cubic C3CsFeN3 (space group Fm-3m) | DFT-r2SCAN | energy above the convex hull: 0.0 meV atom⁻¹ | cohesive energy per atom: 5.54 eV/atom | ρ_calc: 3.57 g/cc
orthorhombic Ni5Pt intermetallic (space group Cmmm) | DFT-r2SCAN | slope of ln(magnetic moment) vs. ln(volume): 1.03 | bulk modulus B: 221 GPa